First-principles data

Compound & Symmetry & Theory & Remark & Result \\
\hline
AgFe2SbTe4 & I-42m & r2SCAN & not the ground state; doubtful: two programs disagree under PBEsol & unit cell volume 500.6 Å³; number of formula units Z 2; volume per atom 31.29 Å³ \\
Ge$_{2}$SnSSe$_{2}$ & #44 & PET-OMat-S (machine-learned potential) & - & volume of the conventional unit cell (12 atoms) 292.9 Å³ \\
LiBa$_{2}$O$_{2}$Br & #166 & PBEsol & - & unit-cell volume (hexagonal axes, Z = 3) 448.8 Å³; volume per atom 24.93 Å³ \\
GaCsS$_{2}$-mC16 & - & r2SCAN & - & unit-cell volume 505.3 Å³; number of formula units Z 4 \\
RhKSb & #129 & r2SCAN & - & unit cell volume 191.3 Å³; number of formula units Z 2; volume per atom 31.88 Å³ \\
FeCoB2 & Imm2 & MACE-MPA-0 (machine-learned potential) & - & conventional cell volume (8 atoms) 67.36 Å³; volume per atom 8.419 Å³ \\
FeB-type PtY & - & PBE0 & - & unit cell volume (Z = 4) 176.6 Å³ \\
In$_{2}$Ag$_{2}$Au$_{3}$ & #12 & PBEsol & - & volume of the conventional unit cell (Z = 2) 253.0 Å³ \\
NiNa$_{3}$H$_{5}$ & #63 & r2SCAN & - & unit cell volume (Z = 4) 415.4 Å³ \\
Ir3Pt & R-3m & PBEsol & - & unit cell volume (hexagonal axes, Z = 3) 171.5 Å³ \\
GaAlAs2 & P3m1 & PBEsol & - & unit cell volume 91.28 Å³; number of atoms in the cell 4 \\
rhombohedral aluminum carbide & - & r2SCAN & - & unit-cell volume (hexagonal axes) 240.7 Å³; number of formula units Z 3 \\
In$_{3}$Ir$_{2}$ & #164 & optB88-vdW & - & conventional cell volume (Z = 1) 100.0 Å³; volume per atom 20.00 Å³ \\
Mn$_{2}$BF$_{7}$ & #5 & HSE06 & - & cell volume 265.2 Å³; number of atoms in the cell 20 \\
OsCs$_{2}$Cl$_{3}$Br$_{3}$ & #42 & MACE-MPA-0 (machine-learned potential) & - & cell volume 1286 Å³; number of atoms in the cell 36 \\
WTiO$_{5}$ & #14 & r2SCAN & - & volume of the unit cell 314.7 Å³; number of formula units Z 4; volume per atom 11.24 Å³ \\